Simulation summary

DFT (r2SCAN) run on Ni2SbVO6 (space group R3) (remark: another spin order may be lower) finished: total magnetic moment = 2.0 μB/formula unit
DFT (r2SCAN) run on NdCoGa5 (space group P4/mmm) (remark: 4f moments left out) finished: total magnetic moment = 0.00 μB/formula unit